Crystal, Symmetry, System, Theory, Result, experiment
intermetallic W2CoPt, "Pmmm, orthorhombic", cell parameters taken from W2IrPt, PBEsol+DMFT, electronic specific-heat coefficient γ 16.400 mJ/(mol K²), -
calcium hafnium vanadium oxide (Ca2HfVO6), "P21/c, monoclinic", -, r2SCAN+U, isochoric molar heat capacity at 50 K 25 J/(mol K); isochoric molar heat capacity at 100 K 80 J/(mol K); isochoric molar heat capacity at 200 K 159 J/(mol K); isochoric molar heat capacity at 298 K 197 J/(mol K); isochoric molar heat capacity at 600 K 233 J/(mol K); isochoric molar heat capacity at 1000 K 243 J/(mol K), -
NiCo2Si3P6, "C2, monoclinic", -, PBEsol+DMFT, electronic specific-heat coefficient γ 17.92 mJ/(mol K²), -
intermetallic Cr8Al, "I4/mmm, tetragonal", -, PBEsol+DMFT, electronic specific-heat coefficient γ 17.415 mJ/(mol K²), -
intermetallic SrIr2In2, "I4/mmm, tetragonal", -, r²SCAN, formation energy relative to the convex hull 0.0 meV atom⁻¹; cohesive energy (E_coh) 4.59 eV per atom; electronic DOS g(EF) 0.39 per eV per atom; unrenormalised electronic heat capacity coefficient 4.60 mJ/(mol K²); crystallographic density Dx 10.37 g/cm^3; E_form (SOC) -0.414 eV per atom, -
intermetallic Ti5Sn3, "P63/mcm, hexagonal", -, r²SCAN, phonon entropy Sph(50 K) 21.6 J/(mol K); phonon entropy Sph(100 K) 78.4 J/(mol K); phonon entropy Sph(200 K) 180.0 J/(mol K); phonon entropy Sph(298 K) 251.2 J/(mol K); phonon entropy Sph(600 K) 385.6 J/(mol K); phonon entropy Sph(1000 K) 486.4 J/(mol K), -
orthorhombic NbCaO3, -, -, r²SCAN, isochoric molar heat capacity at 50 K 12.0 J/(mol K); isochoric molar heat capacity at 100 K 40.5 J/(mol K); isochoric molar heat capacity at 200 K 81.0 J/(mol K); isochoric molar heat capacity at 298 K 100.0 J/(mol K); isochoric molar heat capacity at 600 K 117.5 J/(mol K); isochoric molar heat capacity at 1000 K 122.0 J/(mol K), -
actinium palladium hydride (AcPd4H6), "P1, triclinic", -, r²SCAN, formation energy relative to the convex hull 3 meV atom⁻¹; cohesive energy (E_coh) 3.44 eV per atom; electronic DOS g(EF) 0.12 per eV per atom; unrenormalised electronic heat capacity coefficient 3.0 mJ/(mol K²); crystallographic density Dx 8.83 g/cm^3; E_form (SOC) -0.352 eV per atom, -
intermetallic Ba6Sr5Mg, "Immm, orthorhombic", -, r²SCAN, formation energy relative to the convex hull 29 meV atom⁻¹; cohesive energy (E_coh) 1.91 eV per atom; electronic DOS g(EF) 0.67 per eV per atom; unrenormalised electronic heat capacity coefficient 19.0 mJ/(mol K²); crystallographic density Dx 3.06 g/cm^3, -
hafnium molybdenum silicide (HfMoSi), "Pnma, orthorhombic", -, PBEsol+DMFT, electronic specific-heat coefficient γ 3.579 mJ/(mol K²), -
intermetallic VRu3, "Pm-3m, cubic", -, PBEsol+DMFT, electronic specific-heat coefficient γ 12.480 mJ/(mol K²), -
intermetallic Zr2NiAl8, "P4/mmm, tetragonal", -, PBEsol+DMFT, electronic specific-heat coefficient γ 12.14 mJ/(mol K²), -
lanthanum yttrium antimonide (LaYSb), "I4/mmm, tetragonal", -, r2SCAN+rVV10, formation energy relative to the convex hull 23 meV atom⁻¹; cohesive energy (E_coh) 4.81 eV per atom; electronic DOS g(EF) 0.76 per eV per atom; unrenormalised electronic heat capacity coefficient 5.37 mJ/(mol K²); crystallographic density Dx 6.61 g/cm^3; E_form (SOC) -1.018 eV per atom, -
intermetallic Sc8CoAu2, "C2/m, monoclinic", -, r²SCAN, formation energy relative to the convex hull 8 meV atom⁻¹; cohesive energy (E_coh) 4.42 eV per atom; electronic DOS g(EF) 0.49 per eV per atom; unrenormalised electronic heat capacity coefficient 12.8 mJ/(mol K²); crystallographic density Dx 5.87 g/cm^3; E_form (SOC) -0.458 eV per atom, -
intermetallic MgVCoRu, "F-43m, cubic", -, r²SCAN, formation energy relative to the convex hull 104 meV atom⁻¹; cohesive energy (E_coh) 4.45 eV per atom; electronic DOS g(EF) 0.19 per eV per atom; unrenormalised electronic heat capacity coefficient 1.76 mJ/(mol K²); crystallographic density Dx 7.53 g/cm^3, -
body-centered cubic titanium (Ti), -, -, PBEsol+DMFT, electronic specific-heat coefficient γ 7.035 mJ/(mol K²), "Ti (α, A3, P63/mmc): Sommerfeld coefficient 3.3 mJ/(mol K²)"